Computed values

Formula	Symmetry	Functional	Remark	Result
orthorhombic Sc<sub>2</sub>AuAg	Pmma, orthorhombic	PET-OMAD-S (machine-learned potential)	-	unit cell volume (8 atoms) 156.0 Å³
orthorhombic Cs<sub>2</sub>P<sub>2</sub>S<sub>6</sub>	Immm, orthorhombic	r2SCAN+rVV10	-	cell volume 587.8 Å³; number of atoms in the cell 20
orthorhombic Cd<sub>2</sub>ZnSe<sub>3</sub>	Cmc2<sub>1</sub>, orthorhombic	r2SCAN meta-GGA	-	conventional cell volume (Z = 4) 639.4 Å³
monoclinic Na<sub>5</sub>SrGeSb<sub>5</sub>(PO<sub>4</sub>)<sub>12</sub>	P2/m, monoclinic	r2SCAN meta-GGA	-	cell volume V (72 atoms) 912.2 Å³; volume per atom 12.67 Å³
palmierite-type Ba<sub>3</sub>V<sub>2</sub>O<sub>8</sub>	-	revPBE	-	unit-cell volume (hexagonal axes) 658.3 Å³; number of atoms in the cell 39
orthorhombic ScGe<sub>2</sub>NbO<sub>6</sub>	Amm2, orthorhombic	DFT-LDA	-	volume of the conventional unit cell (Z = 2) 256.7 Å³; volume per atom 12.83 Å³
monoclinic CuCd(OH)<sub>4</sub>	Pm, monoclinic	r2SCAN+D4	-	unit cell volume 92.00 Å³; number of atoms in the cell 10
tetragonal MoFeNi<sub>14</sub>	P4/mmm, tetragonal	r2SCAN meta-GGA	-	volume of the unit cell (16 atoms) 174.2 Å³
orthorhombic Y<sub>3</sub>LuN<sub>2</sub>Bi<sub>2</sub>	Imma, orthorhombic	DFT (PBEsol)	-	unit-cell volume 715.9 Å³; number of formula units Z 4; volume per atom 22.37 Å³
monoclinic Ba<sub>3</sub>Ca<sub>3</sub>CdAu<sub>4</sub>	Cm, monoclinic	DFT (PBEsol)	-	volume of the unit cell 667.4 Å³; number of atoms in the cell 22
Ba2CuZrN3	C2/m	r2SCAN meta-GGA	-	unit cell volume 593.6 Å³; number of atoms in the cell 28
rhombohedral CaCdBr<sub>2</sub>	R-3m, rhombohedral	PET-OMat-S (machine-learned potential)	doubtful: it relaxed to a cell whose proportions differ from the given one's by over 8%	cell volume (hexagonal axes) 565.4 Å³; number of atoms in the cell 12
monoclinic WMoN	P2/m, monoclinic	r2SCAN meta-GGA	-	volume of the unit cell 72.03 Å³; number of atoms in the cell 6
orthorhombic ordered PbGe<sub>0.4</sub>Si<sub>0.6</sub>	Imm2, orthorhombic	DFT (PBEsol)	-	unit cell volume (20 atoms) 588.4 Å³
cubic Ta<sub>7</sub>Ge	Pm-3, cubic	HSE06 hybrid DFT	-	volume of the unit cell (8 atoms) 142.5 Å³
orthorhombic BaSn<sub>2</sub>	Imma, orthorhombic	HSE06 hybrid DFT	-	unit-cell volume 406.6 Å³; number of atoms in the cell 12